Calculated properties

AlSiS in R-3m, +1.5% biaxial strain in the (0001) plane by MACE-MPA-0+D3(BJ) (machine-learned potential) -> strain-induced change in total energy 3.305 meV/atom, average in-plane stress (tensile positive) 1.714 GPa
orthorhombic AlGa3PAs3 in Pmm2, No. 25, +0.75% [010] uniaxial strain by r2SCAN meta-GGA -> strain-induced change in total energy 0.488 meV/atom, axial stress under uniaxial loading (tensile positive) 0.937 GPa
rhombohedral AlSiTe in R-3m, No. 166, +1.5% shear deformation between [1-100] and [0001] by rev-vdW-DF2 -> strain-induced change in total energy 0.256 meV/atom, shear stress σ_s 0.207 GPa
cubic PdRb2H6 in Fm-3m, No. 225, -1.6% [110] uniaxial strain by DFT (PBEsol) -> strain-induced change in total energy 0.258 meV/atom, axial stress under uniaxial loading (tensile positive) -0.309 GPa
gold, +1.5% [001] uniaxial strain by r²SCAN+SOC (remark: doubtful: the k-mesh, or the interpolation on it, may be too coarse) -> strain-induced change in total energy -0.378 meV/atom, axial stress under uniaxial loading (tensile positive) 0.186 GPa
Rb2SCl6 in Fm-3m, +0.5% uniaxial strain along [111] by PET-OMat-S (machine-learned potential) -> strain-induced change in total energy 0.041 meV/atom, axial stress under uniaxial loading (tensile positive) 0.094 GPa
monoclinic TiZrK2O6 in Cm, No. 8, +1.6% strain along [100], no Poisson relaxation by r²SCAN+rVV10 -> strain-induced change in total energy 1.629 meV/atom, axial stress under uniaxial loading (tensile positive) 2.446 GPa
3C-SiC in F-43m, +1.5% shear strain between [110] and [001] by PET-MAD-S 1.6 (machine-learned potential) -> strain-induced change in total energy 1.711 meV/atom, shear stress σ_s 3.473 GPa
orthorhombic Ga2BN2P in Imm2, No. 44, -1% [001] uniaxial strain by PET-MAD-S 1.6 (machine-learned potential) -> strain-induced change in total energy 0.889 meV/atom, axial stress under uniaxial loading (tensile positive) -2.405 GPa
orthorhombic SbNbO4 in Cmc21, No. 36, (001) biaxial strain, ε = +1.6% by DFT (PBEsol) -> strain-induced change in total energy 4.690 meV/atom, average in-plane stress (tensile positive) 3.360 GPa
CuAu-I AlGaAs2, (100) in-plane biaxial strain of -2.25%, no out-of-plane cell relaxation by r2SCAN meta-GGA -> strain-induced change in total energy 14.36 meV/atom, average in-plane stress (tensile positive) -4.600 GPa
trigonal Al2InNAs2 in P3m1, No. 156, (0001) biaxial strain, ε = -3% by DFT (PBEsol) -> strain-induced change in total energy 20.29 meV/atom, average in-plane stress (tensile positive) -5.343 GPa
WRh2Al in P4/mmm, +2% biaxial strain in the (100) plane by SCAN (remark: doubtful: the differences between the cells may be largely numerical noise or rounding) -> strain-induced change in total energy 18.42 meV/atom
Cu3VS3Se in R3m, +1.5% uniaxial strain along [11-20] by r2SCAN meta-GGA -> strain-induced change in total energy 0.839 meV/atom, axial stress under uniaxial loading (tensile positive) 0.896 GPa
monoclinic Al4Ga2P5As in Cm, No. 8, (001) biaxial strain, ε = +2% by GFN1-xTB (tight binding) -> strain-induced change in total energy 6.169 meV/atom, average in-plane stress (tensile positive) 2.229 GPa
ZnO in F-43m, -1.6% biaxial strain in the (110) plane by MACE-MPA-0 (machine-learned potential) -> strain-induced change in total energy 4.141 meV/atom, average in-plane stress (tensile positive) -3.345 GPa
tetragonal scheelite bismuth vanadate in I41/a, No. 88, +1% [001] uniaxial strain by MACE-MPA-0 (machine-learned potential) -> strain-induced change in total energy 0.484 meV/atom, axial stress under uniaxial loading (tensile positive) 1.164 GPa
triclinic Sc4CSeS2 in P-1, No. 2, (001) biaxial strain, ε = -1.2% by PET-OMat-S (machine-learned potential) -> strain-induced change in total energy 3.047 meV/atom, average in-plane stress (tensile positive) -2.427 GPa
rhombohedral GaBP2 in R3m, No. 160, +1.5% [1-100] uniaxial strain by PET-MAD-S 1.6+D3(BJ) (machine-learned potential) -> strain-induced change in total energy 2.029 meV/atom, axial stress under uniaxial loading (tensile positive) 2.789 GPa
Ba2Pd6GaAs in R-3m, -1.5% uniaxial strain along [0001] by r2SCAN meta-GGA -> strain-induced change in total energy 1.037 meV/atom, axial stress under uniaxial loading (tensile positive) -0.979 GPa
γ-TaNO, -1.5% [001] uniaxial strain by r2SCAN meta-GGA -> strain-induced change in total energy 2.843 meV/atom, axial stress under uniaxial loading (tensile positive) -4.426 GPa
rhombohedral ZrCaN2 in R-3m, No. 166, (0001) biaxial strain, ε = +1% by DFT (PBEsol) -> strain-induced change in total energy 3.382 meV/atom, average in-plane stress (tensile positive) 4.173 GPa
monoclinic TaNaI6 in C2/m, No. 12, (010) biaxial strain, ε = -2% by rev-vdW-DF2 -> strain-induced change in total energy 3.408 meV/atom, average in-plane stress (tensile positive) -0.719 GPa
orthorhombic InSc2YN4 in Cmmm, No. 65, (001) in-plane biaxial strain of +1%, no out-of-plane cell relaxation by revTPSS -> strain-induced change in total energy 3.029 meV/atom, average in-plane stress (tensile positive) 4.279 GPa